Simulation summary

[r2SCAN+rVV10] monoclinic AlFe₂Sb in P2₁: unit cell volume = 117.4 Å³, number of atoms in the cell = 8
[HSE06 hybrid DFT] LiBa2Sr2B3N6 in Fmmm: unit-cell volume (Z = 4) = 889.7 Å³